Within r2SCAN meta-GGA, ZnFeCrO4 in Imma is found to have a cell volume V (Z = 4) of 293.4 Å³ and a volume per atom of 10.48 Å³. Within r2SCAN meta-GGA, Au2PtRhBa6 in R3, No. 146 is found to have a cell volume V (hexagonal axes, Z = 3) of 1220 Å³. Mg2RbCsF6 in P-6m2, No. 187 was studied in DFT-LDA, where its cell volume V equals 159.1 Å³ and its number of formula units Z equals 1. carborundum (SiC) in Cm, No. 8 was studied in MACE-MPA-0 (machine-learned potential), where its cell volume V equals 129.8 Å³ and its number of formula units Z equals 6.